{"formula": "tetragonal Pt6CrY", "sg": "P4/mmm, tetragonal", "xc": "r2SCAN", "logarithmic derivative of the magnetic moment with respect to volume": 0.64, "B [GPa]": 205}
{"formula": "CrWF7", "sg": "P21", "xc": "r²SCAN+U+rVV10", "remark": "the magnetic order is undecided", "net magnetization [μB per atom]": 0.17}
{"formula": "Hf2Ga/GaAs (100) interface", "xc": "r2SCAN", "interface energy [J/m2]": 0.13}
{"formula": "MnCo3Pt12", "sg": "P4/mmm", "xc": "r2SCAN", "d_NN(Co–Pt) [angstrom]": 2.73, "d_NN(Mn–Pt) [angstrom]": 2.74, "minimum Pt–Pt interatomic distance [angstrom]": 2.74}
{"formula": "rhombohedral UYCl6", "sg": "R-3, rhombohedral", "xc": "r²SCAN+U shifted to the HSE06 gap", "n_o(589 nm)": 1.85, "refractive index n_c at 589 nm": 1.87}
{"formula": "CeNp3O8", "sg": "Cmmm", "xc": "HSE06", "computed band gap [eV]": 2.00}
{"formula": "monoclinic CdSiAsP", "sg": "Cc, monoclinic", "xc": "r2SCAN", "remark": "signs depend on the cell's orientation", "piezoelectric stress coefficient e31 [C m⁻²]": 0.08, "piezoelectric stress coefficient e32 [C m⁻²]": -0.06, "piezoelectric stress coefficient e33 [C m⁻²]": 0.00, "piezoelectric stress coefficient e35 [C m⁻²]": 0.00}
{"formula": "monolayer MoTeSe stacked on monolayer MoSSe", "xc": "r²SCAN+rVV10 with HSE06 band edges", "conduction band step from MoSSe to MoTeSe [eV]": -0.510}
{"formula": "orthorhombic VIn2Br4", "sg": "Pbam, orthorhombic", "xc": "r²SCAN+U+rVV10", "per-atom electron population of the occupied In(5s) states": 1.9, "occupied In 5s band center relative to the valence band maximum [eV]": -3.34, "per-atom electron population of the occupied In(5p) states": 0.9, "per-atom electron population of the occupied V(3d) states": 3.7, "occupied V 3d band center relative to the valence band maximum [eV]": -1.27, "per-atom electron population of the occupied Br(4p) states": 5.4}
{"formula": "IrZn3", "sg": "I4/mmm", "xc": "r2SCAN", "reflectance (λ = 450 nm) [%]": 45, "reflectance (λ = 550 nm) [%]": 49, "reflectance (λ = 633 nm) [%]": 54, "reflectance (λ = 650 nm) [%]": 56}
{"formula": "monoclinic In2Tl2Se3", "sg": "C2/m, monoclinic", "xc": "r²SCAN+rVV10", "d_NN(In–Se) [angstrom]": 2.64, "d_NN(Tl–Se) [angstrom]": 3.25}
{"formula": "rhombohedral YLaGeS", "sg": "R3m, rhombohedral", "xc": "r²SCAN+rVV10", "S NQCC (absolute value) [MHz]": 3.14, "highest S NQR frequency [MHz]": 1.57}
{"formula": "monoclinic YBaF5", "sg": "C2/c, monoclinic", "xc": "HSE06", "computed minimum vertical gap between the valence and conduction bands [eV]": 9.58, "bandgap calculated with spin–orbit coupling (SOC) [eV]": 9.57}
{"formula": "CuTi2Si2", "sg": "C2/m", "xc": "r2SCAN", "Cu–neighbour distance averaged over the 4 closest atoms [angstrom]": 2.305}
{"formula": "CoNi2CuSn4", "sg": "P3m1", "case": "+1.12% shear strain between [0001] and [11-20]", "xc": "HSE06", "computed band gap [eV]": 0.00}
{"formula": "monoclinic HgAg2GeTe2S2", "sg": "C2, monoclinic", "case": "free holes", "xc": "HSE06+SOC", "Seebeck coefficient at 900 K and a carrier concentration of 1e+18 cm⁻³ [μV K⁻¹]": 378, "Seebeck coefficient at 900 K and a carrier concentration of 1e+19 cm⁻³ [μV K⁻¹]": 482, "Seebeck coefficient at 900 K and a carrier concentration of 1e+20 cm⁻³ [μV K⁻¹]": 300, "Seebeck coefficient at 900 K and a carrier concentration of 1e+21 cm⁻³ [μV K⁻¹]": 140}
{"formula": "amorphous 43.7Al2O3–41.3SiO2–15.1B2O3 (mol%)", "xc": "r²SCAN with HSE06's shift", "remark": "a learned potential made the glass", "computed E_Tauc [eV]": 6.330, "index of refraction at 633 nm": 1.578}
{"formula": "rhombohedral Ac2SI2", "sg": "R-3m, rhombohedral", "xc": "r²SCAN+rVV10", "per-atom electron population of the occupied Ac(6d) states": 2.1, "per-atom electron population of the occupied Ac(5f) states": 0.3, "mean energy of the filled actinium 5f states measured from the Fermi level [eV]": -3.94, "per-atom electron population of the occupied S(3p) states": 4.4, "mean energy of the filled sulfur 3p states measured from the Fermi level [eV]": -5.12, "per-atom electron population of the occupied I(5p) states": 5.1}
{"formula": "trigonal GaNbTaC", "sg": "P-3m1, trigonal", "xc": "r2SCAN", "bulk resistivity times mean free path along the axis where the product is largest [×10⁻¹⁶ Ω m²]": 34.3}
{"formula": "tetragonal ZnRh9Mg2", "sg": "P4/mmm, tetragonal", "xc": "r2SCAN", "density of electronic states at ε_F [per eV per atom]": 1.11}
{"formula": "monoclinic Ga2In2Sr3", "sg": "C2/m, monoclinic", "xc": "r2SCAN", "hyperbolic spectral bandwidth Δ(ħω) [eV]": 0.29, "mean imaginary part of the interband dielectric function from 800 to 2500 nm": 22}
{"formula": "Ti6Mn5Si", "sg": "Pmmn", "xc": "r2SCAN", "mean net atomic charge of Ti from Bader analysis [e]": 1.15, "mean net atomic charge of Mn from Bader analysis [e]": -1.07, "mean net atomic charge of Si from Bader analysis [e]": -1.57}
{"formula": "Hf4N3", "sg": "C2/m", "xc": "r2SCAN", "E_f [eV/atom]": -1.65}
{"formula": "hexagonal AgCuSr2As2(10-12)", "sg": "P-6m2, hexagonal", "case": "top layer CuAs, then 2 Sr, from the bulk band edges", "xc": "r2SCAN", "CBM depth below vacuum [eV]": 2.80}
{"formula": "tetragonal AuZnSr4", "sg": "P4/mmm, tetragonal", "xc": "PET-OMat-S (machine-learned potential)", "lowest Γ-point phonon frequency excluding acoustic modes (imaginary reported as negative) [cm^-1]": 30.40}
{"formula": "Cd4MgSe5", "sg": "I-4m2", "xc": "PET-OMAD-S (machine-learned potential)", "elastic constant C44 [GPa]": 20.55, "ν (Hill average)": 0.371, "speed of sound (longitudinal, polycrystalline) [km s⁻¹]": 3.623, "v_t (polycrystal) [km s⁻¹]": 1.639, "Debye temperature derived from elastic moduli [K]": 181.7}
{"formula": "K2Cu2Cl5", "sg": "Ima2", "xc": "r²SCAN+U+rVV10", "Cu 3d PDOS at E_F (states/eV/Cu atom)": 0.76, "Cl 3p PDOS at E_F (states/eV/Cl atom)": 0.19}
{"formula": "orthorhombic SnAl2O5", "sg": "Cmcm, orthorhombic", "xc": "r2SCAN", "modulus of rigidity (G) [GPa]": 86, "modulus of elasticity [GPa]": 224}
{"formula": "orthorhombic HgTm2(102)", "sg": "Pnma, orthorhombic", "xc": "r²SCAN+rVV10", "surface energy per unit area [J/m2]": 1.55}
{"formula": "rhombohedral VY3O6", "sg": "R-3, rhombohedral", "xc": "r²SCAN+U", "ΔE_hull [meV/atom]": 22, "ρ [g/cm^3]": 5.05}
{"formula": "trigonal Ca2BaP2", "sg": "P-3m1, trigonal", "xc": "PBEsol", "static dielectric constant ε_0": 16.1}
{"formula": "monoclinic TiMnCa2O6", "sg": "P21/c, monoclinic", "xc": "r²SCAN+U", "electron DOS effective mass [m_0]": 1.4, "effective conduction band density of states (300 K) [cm⁻³]": 4.3e+19, "gap to the next-higher conduction band in the same spin channel [eV]": 0.17, "hole effective mass [m_0]": 5.2, "hole DOS mass m_dh [m_0]": 12, "VB effective density of states at room temperature [cm⁻³]": 9.9e+20}